Computed values

crystal & symmetry & theory & result \\
\hline
Sb4SeTe5 & C2/m & DFT (PBEsol) & unit cell volume 612.4 Å³; number of atoms in the cell 20 \\
Mo2RuNi & Pmmm & TM & cell volume V 55.10 Å³; number of formula units Z 1 \\
B2 MgPd & - & DFT (PBE) & cell volume V (Z = 1) 32.29 Å³ \\
Ga2STe2 & Cc & r2SCAN meta-GGA & volume of the conventional unit cell (20 atoms) 586.9 Å³; volume per atom 29.35 Å³ \\
PdAg & C2/m & r2SCAN+D3(BJ) & unit cell volume (Z = 4) 125.3 Å³; volume per atom 15.67 Å³ \\
chalcopyrite ZnSiP2 & I-42d & HSE06 hybrid DFT & volume of the unit cell 304.5 Å³; number of formula units Z 4 \\
CsBiTi2O6 & P4/mmm & r2SCAN+rVV10 & volume of the conventional unit cell (Z = 1) 157.4 Å³; volume per atom 15.74 Å³ \\
GeSi4As4 & Pa-3 & r2SCANh & unit cell volume 1548 Å³; number of atoms in the cell 72 \\
BeZn5SSe5 & Pm & r2SCAN meta-GGA & conventional cell volume (Z = 1) 255.0 Å³ \\
TiMnCoSn & F-43m & DFT (PBEsol) & unit cell volume 215.0 Å³; number of formula units Z 4 \\
CuGaTe2 & C2/m & MACE-MPA-0 (machine-learned potential) & unit cell volume 185.3 Å³; number of atoms in the cell 8; volume per atom 23.16 Å³ \\
PdAu & P-3m1 & EAM (force field) & unit cell volume (Z = 2) 63.72 Å³ \\